K3TlF4 in I4/mmm by r2SCAN shifted to the HSE06 gap + spin-orbit coupling → direct absorption onset at α = 1 μm⁻¹ 4.64 eV, calculated onset energy in excess of the band gap E_g 0.01 eV, direct absorption onset at α = 10 μm⁻¹ 4.79 eV, 589 nm absorption coefficient due to k-conserving transitions 0.00 per μm, ideal solar cell efficiency for a 0.5 μm thick absorber with direct absorption only 0.0 %